Simulation summary

formula	symmetry	theory	unit cell volume (24 atoms) [Å³]
GeSiO4	C222_1	DFT-PBEsol	351.4